DFT results

HSE06 hybrid DFT gives F6KRb3 [C2/m] a max. abs. magnetic moment per F atom (within atomic spheres) of 0.47 μB.